First-principles data

Nb4CoNi in P4/mcc | r2SCAN | rigidity modulus: 60.2 GPa | tensile modulus: 165 GPa | negative ratio of transverse to axial strain: 0.37 | theoretical density: 8.73 g/cm^3 | bulk modulus: 205 GPa | universal elastic anisotropy (A$_{U}$): 0.84
KBa2Mo2ReO12 in C2/c | r2SCAN | rigidity modulus: 21 GPa | tensile modulus: 56 GPa
GaRh$_{6}$Fe in C2/m | r2SCAN | rigidity modulus: 106 GPa | tensile modulus: 279 GPa | negative ratio of transverse to axial strain: 0.31 | theoretical density: 11.3 g/cm^3 | bulk modulus: 242 GPa | universal elastic anisotropy (A$_{U}$): 0.65
wurtzite-stannite SnHgAg$_{2}$S$_{4}$ | r²SCAN+rVV10 | rigidity modulus: 12 GPa | tensile modulus: 34 GPa
stannite SnBeCu$_{2}$S$_{4}$ | r2SCAN | rigidity modulus: 37.3 GPa | tensile modulus: 97.3 GPa | negative ratio of transverse to axial strain: 0.30 | theoretical density: 4.34 g/cm^3 | bulk modulus: 82.5 GPa | universal elastic anisotropy (A$_{U}$): 0.75
IrZrGe in P$\bar{6}$2m | r2SCAN | rigidity modulus: 103 GPa | tensile modulus: 264 GPa | negative ratio of transverse to axial strain: 0.29 | theoretical density: 11.8 g/cm^3 | bulk modulus: 207 GPa | universal elastic anisotropy (A$_{U}$): 0.01
CdC4N2H4Cl2 in C2/m | r²SCAN+rVV10 | rigidity modulus: 10.4 GPa | tensile modulus: 27.4 GPa | negative ratio of transverse to axial strain: 0.31 | theoretical density: 2.67 g/cm^3 | bulk modulus: 22.2 GPa | universal elastic anisotropy (A$_{U}$): 5.0
Mo$_{6}$VTi in P4/mmm | r2SCAN | rigidity modulus: 93.3 GPa | tensile modulus: 248 GPa | negative ratio of transverse to axial strain: 0.33 | theoretical density: 9.17 g/cm^3 | bulk modulus: 243 GPa | universal elastic anisotropy (A$_{U}$): 0.46